Q: What does r²SCAN give for orthorhombic IrPdZr4 (space group Cmmm)?
A: The average Bader volume of Zr is 16.8 Å³, the average Bader volume of Ir is 26.4 Å³ and the average Bader volume of Pd is 21.8 Å³.

Q: What does r²SCAN give for Y2IrIn (space group P4/mmm)?
A: The average Bader volume of Y is 15.9 Å³, the average Bader volume of Ir is 28.8 Å³ and the average Bader volume of In is 33.3 Å³.

Task: estimate the r²SCAN result for tetragonal B2CLaNi2 (space group I4/mmm).
Answer: average Bader volume of La 18.2 Å³, average Bader volume of Ni 12.1 Å³, average Bader volume of B 6.8 Å³ and average Bader volume of C 13.8 Å³

Task: estimate the r²SCAN result for monoclinic ordered YGe0.5Si0.5 (space group P21/m).
Answer: average Bader volume of Y 16.9 Å³, average Bader volume of Ge 27.8 Å³ and average Bader volume of Si 27.3 Å³